Compound	Space group	Functional	Result
Y3RuNi2	P4/mmm, #123	r²SCAN	unit cell volume (6 atoms) 115.7 Å³
CsCuZrS3	Cmcm, #63	PBE	conventional cell volume 587.3 Å³; number of atoms in the cell 24
Cu2Mg11S12	R-3m, #166	r²SCAN	conventional cell volume (hexagonal axes) 1289 Å³; number of formula units Z 3
RbKNa4H6	C2/m, #12	r²SCAN	cell volume V 427.5 Å³; number of formula units Z 2
IrSn2	Fm-3m, #225	r2SCAN+D4	unit-cell volume (12 atoms) 255.7 Å³
Rh3Al	I4/mmm, #139	r²SCAN	cell volume 109.3 Å³; number of formula units Z 2
Al3Co	Immm	PBEsol	volume of the conventional unit cell (8 atoms) 120.0 Å³; volume per atom 15.00 Å³
CaY2Po4	P2/c, #13	r2SCAN+rVV10	unit cell volume 512.3 Å³; number of formula units Z 2
MgCdGe2P4	I-4, #82	r²SCAN	cell volume 355.8 Å³; number of formula units Z 2; volume per atom 22.24 Å³
HfZrCoP	P21/m, #11	PW91	conventional cell volume (8 atoms) 132.1 Å³
AmBrCl	Pnma, #62	r2SCAN+rVV10	unit-cell volume 312.1 Å³; number of formula units Z 4
Na2ZrN2	P-3m1, #164	r²SCAN	unit cell volume (5 atoms) 87.15 Å³; volume per atom 17.43 Å³
Tm3PbB	Pm-3m	PBEsol	cell volume V 121.0 Å³; number of atoms in the cell 5
β-InSe	P63/mmc	rev-vdW-DF2	cell volume 240.6 Å³; number of formula units Z 4
WTeSe	Cm, #8	r2SCAN+rVV10	cell volume V 281.4 Å³; number of atoms in the cell 12
Ag2MgGeO4	I-4	r2SCAN+rVV10	unit-cell volume 216.8 Å³; number of formula units Z 2
RbAgTe	Pnma, #62	r2SCAN+rVV10	unit cell volume 422.2 Å³; number of formula units Z 4
CuPdPt2O7	Cmmm, #65	r2SCAN+U	unit cell volume 537.7 Å³; number of formula units Z 4
Sc6Zn5Si	Cmmm, #65	PET-MAD-S 1.6 (machine-learned potential)	unit cell volume 439.6 Å³; number of atoms in the cell 24
N-diniobium pentoxide	-	MACE-MPA-0 (machine-learned potential)	unit-cell volume 1669 Å³; number of atoms in the cell 112
Pb4SSe2Te	P2/m, #10	PET-OMat-S (machine-learned potential)	cell volume 245.1 Å³; number of formula units Z 1
CaF2-type nickel disilicide	-	PBEsol	unit cell volume 157.4 Å³; number of atoms in the cell 12
Pt4SeS7	P3m1, #156	PBE+D3(BJ)	unit cell volume 211.7 Å³; number of formula units Z 1; volume per atom 17.64 Å³
Ca3Ag3AsP2	P-62m, #189	r²SCAN	unit-cell volume (9 atoms) 183.6 Å³